1. KNa2Zn3Sb3 (space group Cm): HSEsol cell volume 512.3 Å³, number of formula units Z 2
2. CsCl-type silver(I) bromide (space group Pm-3m): GFN1-xTB (tight binding) cell volume 45.31 Å³, number of atoms in the cell 2
3. sodium zirconium chloride (space group P21/c): r2SCAN+rVV10 cell volume (Z = 2) 438.7 Å³
4. Al2ZnAu7 (space group I4/mmm): r2SCAN cell volume 353.8 Å³, number of formula units Z 2
5. EuNaPO4 (space group Cmcm): r2SCAN cell volume (28 atoms) 391.2 Å³
6. Pd2ScCd2 (space group C2/m): PBEsol cell volume 174.0 Å³, number of formula units Z 2
7. AuCsO (space group Cmcm): MACE-MPA-0 (machine-learned potential) (remark: doubtful: it relaxed to a cell whose proportions differ from the given one's by over 8%) cell volume 402.4 Å³, number of atoms in the cell 12
8. Ag2Sc (space group I4/mmm): PET-OMat-S (machine-learned potential) cell volume (6 atoms) 113.9 Å³
9. defect chalcopyrite ZnGa2Se4 (space group I-4): r2SCANh cell volume (Z = 2) 338.0 Å³
10. NiPtSi (space group P3m1): PBE cell volume (6 atoms) 82.52 Å³, volume per atom 13.75 Å³
11. rubidium polyphosphate (space group Immm): r2SCAN cell volume 376.0 Å³, number of formula units Z 4
12. NbMo2 (space group Cmmm): PBEsol cell volume 191.6 Å³, number of atoms in the cell 12
13. Ir2BaP2 (space group I4/mmm): PET-OMat-S (machine-learned potential) cell volume (Z = 2) 203.3 Å³
14. Mn2CoF6 (space group Immm): r2SCAN+U cell volume (Z = 2) 200.3 Å³
15. Zn3Hg2S3Te2 (space group Cm): PBEsol cell volume 491.9 Å³, number of formula units Z 2
16. HgAg2SiSe2Te2 (space group Fmm2): r2SCAN cell volume 921.9 Å³, number of atoms in the cell 32, volume per atom 28.81 Å³
17. ReWO6 (space group Pmma): PBEsol cell volume (16 atoms) 214.7 Å³
18. Cd3K6O (space group C2/m): r2SCAN cell volume 773.9 Å³, number of formula units Z 2, volume per atom 38.69 Å³
19. Na3PSe4 (space group P-421c): revPBE cell volume 427.4 Å³, number of atoms in the cell 16
20. Ti3HfSi2C6 (space group P3m1): MACE-MPA-0 (machine-learned potential) cell volume 152.4 Å³, number of atoms in the cell 12
21. europium (space group Im-3m): vdW-DF-cx cell volume (2 atoms) 75.78 Å³
22. Sr2CN2I2 (space group C2/m): r2SCAN cell volume 410.3 Å³, number of formula units Z 2
23. Zr3N4 (space group Fd-3m): LDA cell volume 727.3 Å³, number of formula units Z 8
24. Zn3Rb2S4 (space group Ibam): r2SCAN cell volume 864.4 Å³, number of formula units Z 4, volume per atom 24.01 Å³
25. PbGe24Si11O72 (space group P1): r2SCAN cell volume 1637 Å³, number of formula units Z 1
26. tantalum dioxide fluoride (space group P3121): r2SCAN+rVV10 cell volume (Z = 3) 177.8 Å³
27. RaO2 (space group I4/mmm): r2SCAN cell volume 108.5 Å³, number of atoms in the cell 6
28. B19 AuTi (space group Pmma): EAM (force field) cell volume 71.68 Å³, number of formula units Z 2
29. Ac4AsSe3 (space group Pm-3m): r2SCAN cell volume (8 atoms) 255.6 Å³
30. Cs3InF6 (space group Fm-3m): r2SCAN cell volume (Z = 4) 920.8 Å³
31. NbTaO5 (space group Pnma): HSE06 cell volume (28 atoms) 496.7 Å³
32. RhIr4 (space group I4/m): r2SCAN cell volume 140.9 Å³, number of atoms in the cell 10, volume per atom 14.09 Å³